First-principles data

Q: What does r2SCAN+U give for BaLa₃Ti₄O₁₂ (P1, no. 1)?
A: The S_vib at 50 K is 32 J/(mol K), the S_vib at 100 K is 112 J/(mol K), the S_vib at 200 K is 286 J/(mol K), the S_vib at 298 K is 434 J/(mol K), the S_vib at 600 K is 744 J/(mol K) and the S_vib at 1000 K is 990 J/(mol K).

Q: What does r2SCAN give for ScPt₇Si₂ (I4/mmm, no. 139)?
A: The distance to the convex hull is 2 meV atom⁻¹, the cohesion energy is 6.25 eV/atom, the DOS at EF is 0.26 per eV per atom, the unrenormalized Sommerfeld coefficient γ0 is 6.1 mJ/(mol K²), the mass density is 15.63 g/cm³ and the SOC-corrected formation energy is -0.902 eV/atom.

Task: estimate the r2SCAN result for Na₃Cr₂PaS₆ (C2/m, no. 12).
Answer: distance to the convex hull 28 meV atom⁻¹, cohesion energy 4.28 eV/atom, DOS at EF 0.24 per eV per atom, unrenormalized Sommerfeld coefficient γ0 6.8 mJ/(mol K²), mass density 4.11 g/cm³ and SOC-corrected formation energy -1.428 eV/atom

Q: What does r2SCAN give for Ni₆GeSb (Pmm2, no. 25)?
A: The distance to the convex hull is 48 meV atom⁻¹, the cohesion energy is 4.43 eV/atom, the DOS at EF is 0.63 per eV per atom, the unrenormalized Sommerfeld coefficient γ0 is 11.92 mJ/(mol K²), the mass density is 9.62 g/cm³ and the SOC-corrected formation energy is -0.136 eV/atom.

Task: estimate the r2SCAN result for Nb₆IrPt (Pm-3, no. 200).
Answer: mean linear expansion coefficient α at 300 K 5.928 10⁻⁶/K, Grüneisen constant γ at 300 K 1.719, isobaric heat capacity Cp at T = 300 K 195.76 J/(mol K) and 298.15 K entropy 274.56 J/(mol K)

Task: estimate the r2SCAN, quasi-harmonic to first order, at constant pressure, with the electrons' part, if any result for Ti₂GaN MAX phase.
Answer: r2SCAN-calculated heat capacity Cp at 300 K 83.2 J/(mol K)

Task: estimate the r2SCAN result for SrPd₂Sn (Pnma, no. 62).
Answer: distance to the convex hull 0.0 meV atom⁻¹, cohesion energy 4.06 eV/atom, DOS at EF 0.44 per eV per atom, unrenormalized Sommerfeld coefficient γ0 4.12 mJ/(mol K²), mass density 7.66 g/cm³ and SOC-corrected formation energy -0.740 eV/atom

Task: estimate the r2SCAN, harmonic, at constant volume result for alpha-cristobalite SiO₂.
Answer: harmonic heat capacity CV at 298 K (r2SCAN) 44.1 J/(mol K)
Experiment gives it a heat capacity of 10.56 cal/(mol K) (cristobalite (low-temperature form), 298 K).

Q: What does r2SCAN give for Pd₂B (Pnnm, no. 58)?
A: The S_vib at 50 K is 9.0 J/(mol K), the S_vib at 100 K is 29.1 J/(mol K), the S_vib at 200 K is 61.2 J/(mol K), the S_vib at 298 K is 84.9 J/(mol K), the S_vib at 600 K is 132.3 J/(mol K) and the S_vib at 1000 K is 169.2 J/(mol K).

Q: What does r2SCAN give for GaAl₁₄Ge (Amm2, no. 38)?
A: The distance to the convex hull is 65 meV atom⁻¹, the cohesion energy is 3.50 eV/atom, the DOS at EF is 0.37 per eV per atom, the unrenormalized Sommerfeld coefficient γ0 is 14.1 mJ/(mol K²) and the mass density is 3.34 g/cm³.

Q: What does PBEsol+DMFT give for CoIrSb₂O₈ (P-1, no. 2)?
A: The Sommerfeld coefficient is 17.90 mJ/(mol K²).

Q: What does PBEsol give for BeO (P42/mnm)?
A: The lowest ω_opt(Γ) (< 0 if imaginary) is 180.9 cm-1, the isobaric heat capacity Cp at T = 300 K is 26.28 J/(mol K) and the 298.15 K entropy is 14.840 J/(mol K).
Measurements on BeO (hexagonal, P63mc) find a heat capacity of 25.8 J/(mol K) (ceramic, 99.5% pure) and a standard entropy of 14.109 J/(mol K) (298 K).

Q: What does PBEsol+DMFT give for WRu (Pm-3m, no. 221)?
A: The Sommerfeld coefficient is 14.778 mJ/(mol K²).

Q: What does r2SCAN give for HfMnGe (P-62m, no. 189)?
A: The distance to the convex hull is 0.0 meV atom⁻¹, the cohesion energy is 5.12 eV/atom, the DOS at EF is 0.39 per eV per atom, the unrenormalized Sommerfeld coefficient γ0 is 2.76 mJ/(mol K²), the mass density is 10.23 g/cm³ and the SOC-corrected formation energy is -0.632 eV/atom.

Q: What does r2SCAN give for FeCo4 (C2/m)?
A: The distance to the convex hull is 24 meV atom⁻¹, the cohesion energy is 4.78 eV/atom, the DOS at EF is 0.77 per eV per atom, the unrenormalized Sommerfeld coefficient γ0 is 9.10 mJ/(mol K²) and the mass density is 8.70 g/cm³.

Q: What does PBEsol+DMFT give for Mo₂V₂STe₇ (P3m1, no. 156) (uniaxial strain ε = -0.5% along [0001])?
A: The Sommerfeld coefficient is 46.85 mJ/(mol K²).

Q: What does r2SCAN give for YRh₄In (F-43m, no. 216)?
A: The distance to the convex hull is 51 meV atom⁻¹, the cohesion energy is 5.23 eV/atom, the DOS at EF is 1.07 per eV per atom, the unrenormalized Sommerfeld coefficient γ0 is 15.06 mJ/(mol K²) and the mass density is 10.05 g/cm³.

Q: What does r2SCAN give for RhPt₇B₃ (Cm, no. 8)?
A: The distance to the convex hull is 27 meV atom⁻¹, the cohesion energy is 6.05 eV/atom, the DOS at EF is 0.45 per eV per atom, the unrenormalized Sommerfeld coefficient γ0 is 11.8 mJ/(mol K²), the mass density is 17 g/cm³ and the SOC-corrected formation energy is -0.220 eV/atom.

Task: estimate the r2SCAN result for BaCa₄Rh₂ (Ima2, no. 46).
Answer: distance to the convex hull 86 meV atom⁻¹, cohesion energy 3.26 eV/atom, DOS at EF 0.58 per eV per atom, unrenormalized Sommerfeld coefficient γ0 9.52 mJ/(mol K²) and mass density 3.69 g/cm³

Q: What does r2SCAN give for Mg₃CdO₄ (Pmn2₁, no. 31)?
A: The constant-volume heat capacity at 50 K is 20.0 J/(mol K), the constant-volume heat capacity at 100 K is 53.6 J/(mol K), the constant-volume heat capacity at 200 K is 115.2 J/(mol K), the constant-volume heat capacity at 298 K is 150.4 J/(mol K), the constant-volume heat capacity at 600 K is 184.8 J/(mol K) and the constant-volume heat capacity at 1000 K is 194.4 J/(mol K).

Q: What does r2SCAN+rVV10 give for amorphous Sb37Ge23Te40 (remark: a learned potential made the glass)?
A: The S_vib(300 K) is 5.69 k_B per atom and the zero-point energy per atom is 19.6 meV atom⁻¹.

Task: estimate the r2SCAN result for La₃Ni₂Au₂ (C2/m, no. 12).
Answer: distance to the convex hull 0.0 meV atom⁻¹, cohesion energy 4.63 eV/atom, DOS at EF 0.68 per eV per atom, unrenormalized Sommerfeld coefficient γ0 11.27 mJ/(mol K²), mass density 9.19 g/cm³ and SOC-corrected formation energy -0.653 eV/atom

Task: estimate the PBEsol+DMFT result for ZrCo2Sb2 (I4/mmm).
Answer: Sommerfeld coefficient 33.465 mJ/(mol K²)

Q: What does PBEsol+DMFT give for the (100) facet of MoRh₂Co (I4/mmm, no. 139) (5.6 Å thick)?
A: The Sommerfeld coefficient is 82.72 mJ/(mol K²).